Simulation summary

- As1 Nb4 P5 Ta2 (space group Cm, No. 8): r2SCAN mean distance from Nb to its 6 nearest neighbours 2.560 Å